Computed values

crystal & symmetry & case & method & relative spectral weight of the magnetic ions at the poorer edge of that gap [%] \\
\hline
CrTiO4 & Cmmm & double counting: following, bands: r2scan, kelvin: 600 & r2SCAN+DMFT at 600 K & 0.00 \\